DFT results

Compound & Symmetry & System & Functional & Remark & Result \\
\hline
Sb2OSSe & C2/m & - & DFT (PBEsol) & - & hole mass (harmonic mean over directions) 0.435 m_e \\
SnCdNa₂Te₄ & I4̄ & - & DFT (PBEsol) & - & hole mass (harmonic mean over directions) 0.379 m_e \\
AgLa₂LiO₂S₂ & P4̄m2 & - & PBEsol+U & - & hole mass (harmonic mean over directions) 0.615 m_e \\
CdPbF₄ & P4/mmm & under 20 GPa & mBEEF & - & hole mass (harmonic mean over directions) 2.191 m_e \\
C₉H₄Cl₃IO & P1̄ & under 1.5 GPa & N12 & - & hole mass (harmonic mean over directions) 2.465 m_e \\
W₂BaSe₆ & C2/m & - & DFT-LDA & doubtful & hole mass (harmonic mean over directions) 0.618 m_e \\
Zn₈Se₄Te₃S & R3m & - & DFT (PBEsol) & - & hole mass (harmonic mean over directions) 0.209 m_e; energy of mixing from Zn2SeTe and Zn2SeS in the R3m structure 11.92 meV/atom \\
Ga₂CaSe₂Te₂ & Cccm & - & SCAN+rVV10 & - & hole mass (harmonic mean over directions) 0.529 m_e \\